First-principles data

| crystal | symmetry | method | result |
|---|---|---|---|
| Sr2ScGaSiO3 | P4/nmm | r2SCAN+rVV10 | cell volume 266.9 Å³; number of formula units Z 2 |
| CsKCdPb | Ama2 | r²SCAN | cell volume (16 atoms) 696.0 Å³ |
| Ba<sub>4</sub>LiAg<sub>3</sub>Cu<sub>4</sub>As<sub>8</sub> | I-42m | GGA-PBEsol | cell volume (Z = 2) 818.7 Å³ |
| Mg<sub>2</sub>VO<sub>3</sub> | P-3m1 | r2SCANh | cell volume (6 atoms) 56.58 Å³; volume per atom 9.430 Å³ |
| Hf<sub>8</sub>FeCoZn<sub>2</sub> | I4/mmm | HSE | cell volume 458.9 Å³; number of atoms in the cell 24 |
| BaIn<sub>6</sub>Ge<sub>2</sub> | P4/mmm | r²SCAN | cell volume 241.7 Å³; number of formula units Z 1; volume per atom 26.85 Å³ |
| BaFe<sub>2</sub>TiO<sub>6</sub> | R3 | GGA-PBEsol | cell volume (hexagonal axes) 344.9 Å³; number of formula units Z 3 |
| XeC<sub>2</sub>O<sub>4</sub>F<sub>2</sub> | C2/m | PET-OMat-S+D3(BJ) (machine-learned potential) | cell volume 338.5 Å³; number of formula units Z 2 |